Computed values

Task: estimate the rVV10 result for Hf3SSeTe4 (P3m1).
Answer: formation enthalpy -0.99 eV per atom

Q: What does r2SCAN+rVV10 give for Rb2AgRhCl6 (Fm-3m)?
A: The formation enthalpy is -1.48 eV per atom.